DFT results

[HSE] Al0.054B0.946N in P63/mmc, chemically disordered alloy (remark: The cell didn't keep the structure that is given, since its atoms moved up to 1.0 Å from their sites, so its values are those of a distorted form): theoretical band gap with SOC = 5.15 eV